DFT results

r2SCAN+SOC gives Sr2CN2F2 (space group P-3m1) a conventional cell volume (7 atoms) of 117.7 Å³ and a volume per atom of 16.81 Å³.
r2SCAN gives TaIrCu (space group Cmcm) a unit-cell volume (12 atoms) of 181.7 Å³ and a volume per atom of 15.14 Å³.
HSE06 predicts that MgZn2In2Se6 (space group P1) has a conventional cell volume of 294.8 Å³ and a number of formula units Z of 1.
PBEsol predicts that CsLi2TeI (space group I4mm) has a unit-cell volume of 324.0 Å³ and a number of atoms in the cell of 10.
r2SCAN gives Rh2AuSn4 (space group C2/m) a volume of the conventional unit cell of 290.6 Å³ and a number of formula units Z of 2.
PET-MAD-S 1.6 (machine-learned potential) predicts that ZrCu5P (space group P4/mmm) has a unit cell volume of 99.55 Å³ and a number of formula units Z of 1.
PBEsol gives HgInPTe (space group R3m) a volume of the unit cell (hexagonal axes) of 354.8 Å³, a number of formula units Z of 3 and a volume per atom of 29.56 Å³.
r2SCAN+U predicts that ZrV2O6 (space group Pbca) has a unit cell volume of 757.4 Å³ and a number of formula units Z of 8.
r2SCAN gives Nb3P2Se5 (space group I4mm) a unit-cell volume of 739.2 Å³ and a number of formula units Z of 4.
CHGNet 0.3.0 (machine-learned potential) gives calcite-type InBO3 (space group R-3c) a conventional cell volume (hexagonal axes) of 328.1 Å³, a number of atoms in the cell of 30 and a volume per atom of 10.94 Å³.
r2SCAN+D3(BJ) gives Zn2PBr (space group P3m1) a cell volume V (Z = 1) of 93.32 Å³ and a volume per atom of 23.33 Å³.
r2SCAN gives Zr2PdNi3Al2 (space group P3m1) a conventional cell volume (8 atoms) of 121.2 Å³.
HSE06 gives CeSi (space group Pnma) a unit cell volume of 197.4 Å³ and a number of formula units Z of 4.
r2SCAN+rVV10 gives YbGeBr4 (space group P2/m) a volume of the conventional unit cell (6 atoms) of 181.8 Å³ and a volume per atom of 30.30 Å³.
MACE-MPA-0 (machine-learned potential) gives defect chalcopyrite CdIn2Se4 a volume of the unit cell (14 atoms) of 428.5 Å³ and a volume per atom of 30.61 Å³.
r2SCAN gives TaRhIr2 (space group P4/mmm) a unit cell volume (Z = 1) of 59.00 Å³ and a volume per atom of 14.75 Å³.
r2SCAN predicts that Ca3N2 (space group P-3m1) has a cell volume V of 86.23 Å³ and a number of atoms in the cell of 5.
PET-OMat-S (machine-learned potential) predicts that V3Ag2 (space group I4/mmm) has a volume of the conventional unit cell (Z = 2) of 152.9 Å³.
HSE06 predicts that CaIn2PbBr6 (space group R3) has a unit cell volume (hexagonal axes) of 1133 Å³ and a number of atoms in the cell of 30.
PBE+D3(BJ) predicts that Mo3WS8 (space group Pmm2) has a unit cell volume (12 atoms) of 207.7 Å³ and a volume per atom of 17.31 Å³.
optB88-vdW predicts that cubic K3Bi has a cell volume V of 623.9 Å³ and a number of atoms in the cell of 16.
r2SCAN predicts that CsMgF3 (space group R-3m) has a cell volume V (hexagonal axes) of 725.4 Å³ and a number of atoms in the cell of 45.
r2SCAN+rVV10 predicts that InRh3Te2S3 (space group Pca21) has a cell volume V of 668.5 Å³ and a number of formula units Z of 4.
LDA gives CsZnAgSe2 (space group Cmme) a conventional cell volume (20 atoms) of 540.3 Å³.